With r2SCAN+U, we obtain for Gd2MnCrO6 (space group P21/c) a mean atoms-in-molecules (AIM) charge on Gd of 2.16 e, a mean atoms-in-molecules (AIM) charge on Mn of 1.82 e, a mean atoms-in-molecules (AIM) charge on Cr of 1.84 e and a mean atoms-in-molecules (AIM) charge on O of -1.33 e.

With DFT-r2SCAN, we obtain for rhombohedral Mg2IrCu3 (space group #166) a mean atoms-in-molecules (AIM) charge on Mg of 1.59 e, a mean atoms-in-molecules (AIM) charge on Ir of -2.09 e and a mean atoms-in-molecules (AIM) charge on Cu of -0.36 e.

Calculations on monoclinic Ba16Rh3Au5 (space group #8) with DFT-r2SCAN yield a mean atoms-in-molecules (AIM) charge on Ba of 0.85 e, a mean atoms-in-molecules (AIM) charge on Rh of -1.88 e and a mean atoms-in-molecules (AIM) charge on Au of -1.59 e.

Calculations on tetragonal Sc2Mg2Ag (space group #139) with DFT-r2SCAN yield a mean atoms-in-molecules (AIM) charge on Sc of 1.26 e, a mean atoms-in-molecules (AIM) charge on Mg of -0.34 e and a mean atoms-in-molecules (AIM) charge on Ag of -1.85 e.

With DFT-r2SCAN, we obtain for tetragonal SrCaLa2Pt (space group #123) a mean atoms-in-molecules (AIM) charge on Sr of 0.72 e, a mean atoms-in-molecules (AIM) charge on Ca of 1.23 e, a mean atoms-in-molecules (AIM) charge on La of 0.35 e and a mean atoms-in-molecules (AIM) charge on Pt of -2.65 e.

With DFT-r2SCAN, we obtain for tetragonal Mn3Pd4Ga (space group #139) a mean atoms-in-molecules (AIM) charge on Mn of 0.81 e, a mean atoms-in-molecules (AIM) charge on Pd of -0.71 e and a mean atoms-in-molecules (AIM) charge on Ga of 0.41 e.

With DFT-r2SCAN, we obtain for tetragonal CrRh3Pt12 (space group #123) a mean atoms-in-molecules (AIM) charge on Cr of 1.19 e, a mean atoms-in-molecules (AIM) charge on Rh of 0.28 e and a mean atoms-in-molecules (AIM) charge on Pt of -0.17 e.

With DFT-r2SCAN, we obtain for orthorhombic SrLaCuS3 (space group #63) a mean atoms-in-molecules (AIM) charge on Sr of 1.56 e, a mean atoms-in-molecules (AIM) charge on La of 1.88 e, a mean atoms-in-molecules (AIM) charge on Cu of 0.39 e and a mean atoms-in-molecules (AIM) charge on S of -1.27 e.

Calculations on K2SmP2S7 (space group C2) with r2SCAN+rVV10 yield a mean atoms-in-molecules (AIM) charge on K of 0.85 e, a mean atoms-in-molecules (AIM) charge on Sm of 1.97 e, a mean atoms-in-molecules (AIM) charge on P of 1.51 e and a mean atoms-in-molecules (AIM) charge on S of -0.96 e.

With DFT-r2SCAN, we obtain for orthorhombic V6GaAl5 (space group #71) a mean atoms-in-molecules (AIM) charge on V of 0.30 e, a mean atoms-in-molecules (AIM) charge on Ga of -1.18 e and a mean atoms-in-molecules (AIM) charge on Al of -0.13 e.

With DFT-r2SCAN, we obtain for hexagonal Nb3AsSe3 (space group #176) a mean atoms-in-molecules (AIM) charge on Nb of 1.27 e, a mean atoms-in-molecules (AIM) charge on As of -1.20 e and a mean atoms-in-molecules (AIM) charge on Se of -0.87 e.

Calculations on monoclinic Mg2VCl6 (space group #12) with r2SCAN+U+rVV10 yield a mean atoms-in-molecules (AIM) charge on Mg of 1.74 e, a mean atoms-in-molecules (AIM) charge on V of 1.44 e and a mean atoms-in-molecules (AIM) charge on Cl of -0.82 e.

Calculations on tetragonal CoS (cobalt(II) sulfide) (space group #83) with DFT-r2SCAN yield a mean atoms-in-molecules (AIM) charge on Co of 0.85 e and a mean atoms-in-molecules (AIM) charge on S of -0.85 e.

Calculations on monoclinic RbAcPtO3 (space group #12) with DFT-r2SCAN yield a mean atoms-in-molecules (AIM) charge on Rb of 0.82 e, a mean atoms-in-molecules (AIM) charge on Pt of 0.70 e, a mean atoms-in-molecules (AIM) charge on Ac of 2.22 e and a mean atoms-in-molecules (AIM) charge on O of -1.25 e.

Calculations on orthorhombic Y4AsTe3 (space group #65) with r2SCAN+rVV10 yield a mean atoms-in-molecules (AIM) charge on Y of 1.67 e, a mean atoms-in-molecules (AIM) charge on As of -2.13 e and a mean atoms-in-molecules (AIM) charge on Te of -1.52 e.

Calculations on Ca2LaCu (space group P4mm) with DFT-r2SCAN yield a mean atoms-in-molecules (AIM) charge on Ca of 0.75 e, a mean atoms-in-molecules (AIM) charge on La of 0.21 e and a mean atoms-in-molecules (AIM) charge on Cu of -1.71 e.

Calculations on YScInAl (space group P4mm) with DFT-r2SCAN yield a mean atoms-in-molecules (AIM) charge on Y of 1.33 e, a mean atoms-in-molecules (AIM) charge on Sc of 1.32 e, a mean atoms-in-molecules (AIM) charge on In of -1.30 e and a mean atoms-in-molecules (AIM) charge on Al of -1.35 e.

Calculations on cubic Y3BBi (space group #221) with r2SCAN+rVV10 yield a mean atoms-in-molecules (AIM) charge on Y of 1.49 e, a mean atoms-in-molecules (AIM) charge on B of -2.50 e and a mean atoms-in-molecules (AIM) charge on Bi of -1.97 e.

With DFT-r2SCAN, we obtain for monoclinic Ag2Al2Se3S (space group #5) a mean atoms-in-molecules (AIM) charge on Ag of 0.38 e, a mean atoms-in-molecules (AIM) charge on Al of 2.26 e, a mean atoms-in-molecules (AIM) charge on Se of -1.30 e and a mean atoms-in-molecules (AIM) charge on S of -1.39 e.

Calculations on KCoFe(PO4)2 (space group P21/c) with r2SCAN+U yield a mean atoms-in-molecules (AIM) charge on K of 0.90 e, a mean atoms-in-molecules (AIM) charge on Co of 1.47 e, a mean atoms-in-molecules (AIM) charge on Fe of 2.00 e, a mean atoms-in-molecules (AIM) charge on P of 3.88 e and a mean atoms-in-molecules (AIM) charge on O of -1.52 e.

With r2SCAN+rVV10, we obtain for C9H16BF4FeN5O3 (space group Cc) a mean atoms-in-molecules (AIM) charge on Fe of 1.16 e, a mean atoms-in-molecules (AIM) charge on B of 2.52 e, a mean atoms-in-molecules (AIM) charge on C of 0.25 e, a mean atoms-in-molecules (AIM) charge on O of -0.36 e, a mean atoms-in-molecules (AIM) charge on N of -0.43 e and a mean atoms-in-molecules (AIM) charge on H of 0.05 e.

With DFT-r2SCAN, we obtain for cubic AcPd4Cd (space group #216) a mean atoms-in-molecules (AIM) charge on Ac of 1.70 e, a mean atoms-in-molecules (AIM) charge on Pd of -0.48 e and a mean atoms-in-molecules (AIM) charge on Cd of 0.21 e.

Calculations on Sr3Mg (space group P4/mmm) with DFT-r2SCAN yield a mean atoms-in-molecules (AIM) charge on Sr of 0.57 e and a mean atoms-in-molecules (AIM) charge on Mg of -1.71 e.

With DFT-r2SCAN, we obtain for LaMn3Ge2 (space group P63/mmc) a mean atoms-in-molecules (AIM) charge on La of 1.49 e, a mean atoms-in-molecules (AIM) charge on Mn of 0.34 e and a mean atoms-in-molecules (AIM) charge on Ge of -1.26 e.